DFT results

hexagonal SnGe (No. 186) was studied in PET-OMat-S (machine-learned potential), where its unit cell volume (4 atoms) equals 120.3 Å³.
Within SOGGA11, monoclinic Au2Y2Sr2SeS5 (No. 6) is found to have a unit cell volume (12 atoms) of 297.5 Å³.
Within DFT-r2SCAN, rhombohedral La3Ca2N3H4 (No. 166) is found to have a cell volume V (hexagonal axes, Z = 3) of 575.6 Å³ and a volume per atom of 15.99 Å³.
trigonal W3Zr2NbN6 (No. 156) was studied in DFT-r2SCAN, where its unit-cell volume (Z = 1) equals 129.7 Å³.